DFT results

| Crystal | Symmetry | System | Functional | Theoretical VBM–CBM gap [eV] |
|---|---|---|---|---|
| SbVO4 | Cmc21 | on the lattice of SbNbO4 | B3LYP | 3.4 |
| Zn4TeSe3 | P-43m | - | HSE06 | 2.1 |
| WRu3 | P-6m2 | - | HSE06 | 0.0 |
| InNb4O5F | P4/mmm | - | r2SCAN | 0.0 |
| Np3O8F2 | P-1 | - | HSE06 | 3.4 |
| Ta3HfW2 | P4/mmm | - | r²SCAN-L | 0.0 |
| CuNi4Al5 | P3m1 | under an applied pressure of 2 GPa | SOGGA | 0.0 |
| C4H2Cl2N2S | P21/c | - | HSE06 | 3.4 |
| CuxAg1−xGaS2 (x = 0.75) | I-42d | statistically disordered mixed crystal | HSE06 | 2.1 |
| Cu2CdSiSe4 | I-42m | - | r2SCAN | 0.8 |
| Pb2ZrTiO6 | Cm | - | GW (G₀W₀@r²SCAN) | 4.4 |
| Y3ScO6 | R-3 | - | r²SCAN+rVV10 | 5.2 |